{"formula": "kesterite Cu2ZnSnSe4", "sg": "I-4, no. 82", "xc": "r²SCAN+rVV10", "magnetic moment [μB per formula unit]": 0.00}
{"formula": "yttrium ruthenium germanide (YRu2Ge2)", "sg": "I4/mmm, no. 139", "xc": "DFT-PBE", "net moment per formula unit [μB]": 0.00}
{"formula": "Gd10Mg4Zn5", "sg": "I4/m", "xc": "DFT (r2SCAN)", "net magnetic moment [μB per formula unit]": 78.80}
{"formula": "lithium calcium nickel oxide (Li2CaNi3O8)", "sg": "P4332, no. 212", "xc": "DFT (r2SCAN)", "total spin moment [μB/formula unit]": 0.00}
{"formula": "chalcopyrite ZnGeAs2", "sg": "I-42d, no. 122", "xc": "DFT (r2SCAN)", "total spin moment per formula unit [μB]": 0.00}
{"formula": "Co3In3P4", "sg": "P21/m", "xc": "r²SCAN+rVV10", "remark": "the magnetic order is undecided", "net moment [μB/formula unit]": 0.43}
{"formula": "Y2PtSe", "sg": "Cmcm", "xc": "DFT (r2SCAN)", "net moment per formula unit [μB]": 0.00}
{"formula": "intermetallic Co6HgSn", "sg": "R-3m, no. 166", "xc": "WC", "remark": "another spin order may be lower", "magnetic moment [μB per formula unit]": 8.39}
{"formula": "CuSnSbO6", "sg": "P42nm, no. 102", "xc": "DFT (r2SCAN)", "magnetic moment [μB/formula unit]": 0.00}
{"formula": "calcium zirconium sulfide (CaZrS3)", "sg": "Pnma, no. 62", "xc": "HSE06+D3", "net magnetic moment [μB/formula unit]": 0.00}
{"formula": "GaTiV2N2", "sg": "P3m1", "xc": "DFT (r2SCAN)", "total spin moment [μB per formula unit]": 0.00}
{"formula": "AcOBr", "sg": "P4/nmm", "xc": "DFT-PBEsol", "net moment [μB/formula unit]": 0.00}
{"formula": "D022 VPt3", "sg": "I4/mmm, no. 139", "xc": "hybrid DFT (HSE06)", "remark": "other calculations of this phase find no net moment", "net moment m per formula unit [μB]": 1.21}
{"formula": "intermetallic MoPt3", "sg": "Pm-3m, no. 221", "xc": "vdW-DF-cx", "remark": "doubtful: the run may have ended in a false, metastable or unconverged electronic or spin state", "total magnetic moment [μB per formula unit]": 0.00}
{"formula": "yttrium vanadium sulfide (YV7S14)", "sg": "P-3, no. 147", "xc": "DFT (r2SCAN)", "remark": "the magnetic order is undecided", "magnetic moment [μB/formula unit]": 10.00}
{"formula": "TiBr2I", "sg": "Cmcm, no. 63", "xc": "HSE06+D3(BJ)", "remark": "doubtful: the cell's symmetry or starting geometry may have kept it from a lower structure", "magnetic moment per formula unit [μB]": 0.25}